DFT results

C10H10O4 (P-1) | r2SCAN+rVV10 | energy above hull: 177 meV/atom | cohesive energy: 5.04 eV/atom | density: 1.50 g/cm³
Rb2SSe2Ti (P-1) | r2SCAN+rVV10 | energy above hull: 22 meV/atom | cohesive energy: 4.01 eV/atom | density: 3.41 g/cm³
Cl8RbSbSr2 (P2/m) | r2SCAN+rVV10 | energy above hull: 102 meV/atom | cohesive energy: 3.63 eV/atom | density: 2.91 g/cm³ | formation energy with spin-orbit coupling: -2.129 eV/atom
MnNbO6Ta (P2_12_12) | r2SCAN+U | energy above hull: 0.0 meV/atom | density: 6.63 g/cm³ | formation energy with spin-orbit coupling: -2.930 eV/atom
BaO4Sb2 (C2/m) | r2SCAN+rVV10 | energy above hull: 7 meV/atom | cohesive energy: 4.76 eV/atom | density: 5.11 g/cm³ | formation energy with spin-orbit coupling: -2.007 eV/atom
ordered Cs1.5K0.5CdSn (Pm) | r²SCAN | energy above hull: 9 meV/atom | cohesive energy: 1.73 eV/atom | density: 4.18 g/cm³ | formation energy with spin-orbit coupling: -0.292 eV/atom
O6PuRb3Tl2 (C2/m) | r2SCAN+U | energy above hull: 80 meV/atom | density: 6.93 g/cm³
NaScTe4 (P4/nbm) | r2SCAN+rVV10 | energy above hull: 55 meV/atom | cohesive energy: 3.45 eV/atom | density: 5.57 g/cm³ | formation energy with spin-orbit coupling: -0.878 eV/atom